Calculations on tetragonal Ta$_{5}$VPt$_{2}$ in P$\bar{4}$m2 (spin polarization neglected) with TM yield a density of states within about 0.4 eV of the Fermi level of 1.034 states/eV per atom.
With r²SCAN, we obtain for the (102) face of tetragonal TlGa$_{2}$AlAs$_{4}$ in I$\bar{4}$ a surface energy of 0.6 J/m2.
Calculations on trigonal NiCu$_{5}$ in P$\bar{3}$m1 with r²SCAN yield a bulk modulus of 174 GPa.
Calculations on NbTi2Ru3 in P4/mmm with HSE06 yield a bulk modulus of 250 GPa.
With r2SCAN with spin–orbit coupling, we obtain for free carriers (electrons) in monoclinic CuPt$_{2}$S$_{4}$ in P2/m (remark: The undoped crystal's own electrons and holes change the coefficient by 10 μV/K or more up to 10¹⁹ per cm³ at 600 K and up to 10²⁰ at 900 K, and the second set's often at heavier doping and lower temperature too. Those values hang on the gap, and on giving electrons and holes the same relaxation time. r2SCAN usually makes a gap too narrow. HSE06 gives these bands a gap of 0.98 eV) a Seebeck coefficient at 300 K (doping 1e+18 per cm³) of -431 μV/K, a Seebeck coefficient at 300 K (doping 1e+19 per cm³) of -253 μV/K, a Seebeck coefficient at 300 K (doping 1e+20 per cm³) of -131 μV/K and a Seebeck coefficient at 300 K (doping 1e+21 per cm³) of -54 μV/K.
Calculations on rhombohedral MgAl$_{2}$HfO$_{6}$ in R3 with MACE-MPA-0 (machine-learned potential) yield an elastic constant C44 of 85.99 GPa, a Poisson's ratio (Hill average) of 0.266, a longitudinal speed of sound in a polycrystal of 7.060 km/s, a transverse speed of sound in a polycrystal of 3.984 km/s and an elastic Debye temperature of 612.5 K.
Calculations on orthorhombic Fe$_{2}$MnGa in Immm with r²SCAN yield a field gradient Vzz (Ga) of 1.50 ×10²¹ V/m², a field gradient's asymmetry (Ga) of 0.73, a quadrupole coupling size (Ga) of 6.22 MHz and a highest NQR line (Ga) of 3.37 MHz.
Calculations on rhombohedral Ba$_{3}$Pt$_{7}$B$_{2}$ in R$\bar{3}$m with a learned potential, harmonic, on a structure that the potential relaxed and DFT didn't yield a lowest optical phonon at Γ (negative if imaginary) by a learned potential of 65 cm⁻¹, a highest phonon at Γ without the LO shift by a learned potential of 510 cm⁻¹, a lowest phonon among the waves that double the cell (negative if imaginary) by a learned potential of 33 cm⁻¹, a most imaginary phonon (negative, or 0 if there is none) by a learned potential of 0 cm⁻¹, a top of the phonon spectrum by a learned potential of 510 cm⁻¹ and a mean phonon frequency by a learned potential of 168 cm⁻¹.
Calculations on tetragonal SrAg$_{2}$Au$_{4}$ in I4/mmm with r²SCAN yield a states at the Fermi level per eV per atom of its element (Sr 4d) of 0.36, a states at the Fermi level per eV per atom of its element (Ag 4d) of 0.080 and a states at the Fermi level per eV per atom of its element (Au 5d) of 0.064.
With r2SCAN+rVV10, we obtain for Na2USnTe4 in P2/m a nearest neighbours (U–Te) of 3.03 Å, a nearest neighbours (Sn–Te) of 3.14 Å and a nearest neighbours (Na–Te) of 3.20 Å.
Calculations on Sr on Na's site in NaBH4 in P42/nmc with r2SCAN with HSE06 band edges yield a transition level above valence band (+1/0) of 6.46 eV, a transition level below conduction band (+1/0) of 1.16 eV, a transition level above valence band (0/-1) of 7.10 eV and a transition level below conduction band (0/-1) of 0.51 eV.
With r²SCAN, we obtain for rhombohedral BaCa$_{2}$Cu$_{2}$Ge$_{2}$ in R$\bar{3}$m a field gradient Vzz (Ba) of -6.17 ×10²¹ V/m², a field gradient's asymmetry (Ba) of 0.00, a quadrupole coupling size (Ba) of 35.2 MHz, a highest NQR line (Ba) of 17.6 MHz, a field gradient Vzz (Ca) of 2.19 ×10²¹ V/m² and a field gradient's asymmetry (Ca) of 0.00.
With r2SCAN+rVV10, we obtain for monoclinic Ba$_{2}$GaBiP in P2$_{1}$/m (remark: metallic, and in good metals electrons carry most of the heat) a bulk over shear modulus of 1.92, a longitudinal sound speed of 2.88 km/s, a transverse sound speed of 1.60 km/s, a mean sound speed of 1.78 km/s, a Debye temperature of 162 K and a minimum lattice thermal conductivity of 0.32 W/(m K).
Calculations on a V$_\text{O}$ center in orthorhombic diantimony trioxide in Pccn (Wyckoff site 4c, atomic coordinates 0.25, 0.25, 0.02) with r2SCAN with HSE06 band edges (remark: further charges may be stable) yield a transition level above valence band (+2/0) of 2.03 eV and a transition level below conduction band (+2/0) of 1.16 eV.
With HSE06, we obtain for a (100) film of Rb2NiSb2 (about 7 Å thick (on the ordered crystal's own axes), with Bi for the outermost Sb) a computed smallest direct gap of 1.256 eV.
Calculations on rhombohedral strontium cyanate in R3c with r²SCAN yield an electron mass (in the ab plane) of 12 m_e and an electron mass (along c) of 1.4 m_e.